Computed values

trigonal AlMoSi (P3$_{1}$12) by r2SCAN -> unit cell volume 127.4 Å³, number of atoms in the cell 9, volume per atom 14.16 Å³
monoclinic As$_{2}$BIn$_{2}$P (Pm) by r2SCAN -> unit cell volume (12 atoms) 269.4 Å³